DFT results

crystal	space group	functional	remark	bulk elastic modulus [GPa]
RhIr2Sn3	No. 194	r²SCAN	-	162
Ta4NiAs	No. 97	r²SCAN	-	232
Rb2K4SbBi	P-6m2	BEEF-vdW	-	10
VBrCl	P3m1	LDA	not the ground state	37
V8InC4	No. 12	r²SCAN	-	210
MgTa2Ni9	No. 123	r²SCAN	-	204
CrMn2Ir3	No. 38	MACE-MPA-0 (machine-learned potential)	-	191
Cr3Nb5Se20	Pm	r²SCAN+rVV10	-	40
InSCl	No. 14	r²SCAN+rVV10	-	27
Sc2NbN3	No. 164	r²SCAN	-	250
BaMgNiF6	No. 163	r²SCAN+U	-	69
ordered Hf0.25Zr0.75Pt2	No. 71	PET-OMAD-S (machine-learned potential)	-	193
SrLaAsTe	No. 160	r²SCAN+rVV10	-	50
LaMg2Pd2	No. 139	r²SCAN	-	74
ordered HgS0.5Te0.5	No. 122	r²SCAN	-	48
Cs5NiO2(O2)2	No. 2	r²SCAN+U	-	27